DFT-r2SCAN gives the (111) surface of FeSi-type RuSi (P213) (ending in half a plane of Ru over 3 Si, from the bulk band edges) a surface ionisation energy of 4.87 eV.